GaGd3O6 (space group Cmc2_1) by DFT-r2SCAN (remark: the magnetic order is undecided) => magnetization M 0.00 μB/atom
CeCl6K2Li (space group P2_1/c) by r2SCAN+U => magnetization M 0.10 μB/atom